Simulation summary

formula, space group, method, result, observed
Ti2PdSn, P4/mmm, r2SCAN, volume 17 Å³/atom, -
Mg7Au2In, I4/mmm, r2SCAN, resistivity times mean free path along worst axis 17.3 ×10⁻¹⁶ Ω m², -
Li2PuRb2Te4, "C2/m, #12", r2SCAN+rVV10, "sizes of spin moments (with spin-orbit coupling, Pu) 4.31 μB", -
silicon phosphide, "P4_2/m, #84", r2SCAN, formation energy -0.2 eV/atom, "SiP (Cmc21): formation enthalpy -62 kJ/mol (298 K, relative to white phosphorus)"